crystal & symmetry & functional & remark & result \\
\hline
Au$_{2}$O$_{3}$ (gold oxide) & Fdd2 & r2SCAN+SOC & The undoped crystal's own electrons and holes change the coefficient by 10 μV/K or more up to 10¹⁸ per cm³ at 900 K, and the second set's often at heavier doping and lower temperature too. Those values hang on the gap, and on giving electrons and holes the same relaxation time. r2SCAN usually makes a gap too narrow. HSE06 gives these bands a gap of 2.47 eV & undoped conductivity over relaxation time (a, 900 K) 0.0071 ×10¹⁸ per Ω m s; undoped conductivity over relaxation time (b, 900 K) 0.0054 ×10¹⁸ per Ω m s; undoped conductivity over relaxation time (c, 900 K) 0.0056 ×10¹⁸ per Ω m s \\
TiSi2-type RuAl$_{2}$ & - & r2SCAN+SOC & The undoped crystal's own electrons and holes change the coefficient by 10 μV/K or more up to 10¹⁸ per cm³ at 300 K, up to 10¹⁹ at 600 K and up to 10¹⁹ at 900 K, and the second set's often at heavier doping and lower temperature too. Those values hang on the gap, and on giving electrons and holes the same relaxation time. HSE06 gives these bands a gap of 0.58 eV & undoped conductivity over relaxation time (c, 300 K) 0.060 ×10¹⁸ per Ω m s; undoped conductivity over relaxation time (c, 600 K) 0.71 ×10¹⁸ per Ω m s; undoped conductivity over relaxation time (c, 900 K) 2.1 ×10¹⁸ per Ω m s \\
Ca$_{3}$CrN$_{4}$ (calcium chromium nitride) & Pnma & r2SCAN+SOC & - & undoped conductivity over relaxation time (a, 900 K) 0.00019 ×10¹⁸ per Ω m s; undoped conductivity over relaxation time (b, 900 K) 0.00014 ×10¹⁸ per Ω m s; undoped conductivity over relaxation time (c, 900 K) 8.1e-05 ×10¹⁸ per Ω m s \\
SrAgAs & P63/mmc & HSE06+SOC & - & undoped conductivity over relaxation time (300 K) 0.0010 ×10¹⁸ per Ω m s; undoped conductivity over relaxation time (600 K) 0.069 ×10¹⁸ per Ω m s; undoped conductivity over relaxation time (900 K) 0.35 ×10¹⁸ per Ω m s \\
RhPO4 & Imma & r2SCAN+SOC & The undoped crystal's own electrons and holes change the coefficient by 10 μV/K or more up to 10¹⁸ per cm³ at 900 K, and the second set's often at heavier doping and lower temperature too. Those values hang on the gap, and on giving electrons and holes the same relaxation time. r2SCAN usually makes a gap too narrow. HSE06 gives these bands a gap of 3.14 eV & undoped conductivity over relaxation time (900 K) 0.0015 ×10¹⁸ per Ω m s \\
HgCdTe2 & Cm & r2SCAN+SOC & The undoped crystal's own electrons and holes change the coefficient by 10 μV/K or more up to 10¹⁸ per cm³ at 300 K, up to 10¹⁹ at 600 K and up to 10¹⁹ at 900 K, and the second set's often at heavier doping and lower temperature too. Those values, of which some even have their sign reversed, hang on the gap, and on giving electrons and holes the same relaxation time. r2SCAN usually makes a gap too narrow. HSE06 gives these bands a gap of 0.46 eV & undoped conductivity over relaxation time (300 K) 0.13 ×10¹⁸ per Ω m s; undoped conductivity over relaxation time (600 K) 0.62 ×10¹⁸ per Ω m s; undoped conductivity over relaxation time (900 K) 1.4 ×10¹⁸ per Ω m s \\
PtGeSe4 & C2/m & HSE06+SOC & - & undoped conductivity over relaxation time (600 K) 0.00084 ×10¹⁸ per Ω m s; undoped conductivity over relaxation time (900 K) 0.033 ×10¹⁸ per Ω m s \\
Ba$_{2}$SnTe$_{3}$ (barium tin telluride) & C2/c & r2SCAN+SOC & - & undoped conductivity over relaxation time (900 K) 0.00025 ×10¹⁸ per Ω m s \\
KLi$_{2}$As (potassium lithium arsenide) & Pmmn & HSE06+SOC & - & undoped conductivity over relaxation time (900 K) 0.0013 ×10¹⁸ per Ω m s \\
SrAg$_{2}$GeSe$_{4}$ & I222 & r2SCAN+SOC & The undoped crystal's own electrons and holes change the coefficient by 10 μV/K or more up to 10¹⁹ per cm³ at 600 K and up to 10¹⁹ at 900 K, and the second set's often at heavier doping and lower temperature too. Those values hang on the gap, and on giving electrons and holes the same relaxation time. r2SCAN usually makes a gap too narrow. HSE06 gives these bands a gap of 0.73 eV & undoped conductivity over relaxation time (c, 300 K) 0.0043 ×10¹⁸ per Ω m s; undoped conductivity over relaxation time (c, 600 K) 0.16 ×10¹⁸ per Ω m s; undoped conductivity over relaxation time (c, 900 K) 0.66 ×10¹⁸ per Ω m s \\
orthorhombic Ir2TaScSb2 & Pmn21 & r2SCAN+SOC & The undoped crystal's own electrons and holes change the coefficient by 10 μV/K or more up to 10¹⁹ per cm³ at 900 K, and the second set's often at heavier doping and lower temperature too. Those values hang on the gap, and on giving electrons and holes the same relaxation time. HSE06 gives these bands a gap of 1.12 eV & undoped conductivity over relaxation time (a, 600 K) 0.0058 ×10¹⁸ per Ω m s; undoped conductivity over relaxation time (a, 900 K) 0.11 ×10¹⁸ per Ω m s; undoped conductivity over relaxation time (b, 600 K) 0.0013 ×10¹⁸ per Ω m s; undoped conductivity over relaxation time (b, 900 K) 0.024 ×10¹⁸ per Ω m s; undoped conductivity over relaxation time (c, 600 K) 0.0045 ×10¹⁸ per Ω m s; undoped conductivity over relaxation time (c, 900 K) 0.086 ×10¹⁸ per Ω m s \\
BaAsF & Cmcm & HSE06+SOC & - & undoped conductivity over relaxation time (300 K) 250 ×10¹⁸ per Ω m s; undoped conductivity over relaxation time (600 K) 250 ×10¹⁸ per Ω m s; undoped conductivity over relaxation time (900 K) 250 ×10¹⁸ per Ω m s \\